[r2SCAN+rVV10] P41212 SiO2(100) on I4/mcm RbN3(112): minimum interfacial distance = 1.76 Å
[r2SCAN+rVV10] Fm-3m ErSb(100) on C2/c Y2SiO5(10-1): minimum interfacial distance = 2.23 Å, interfacial dipole energy = 0.57 eV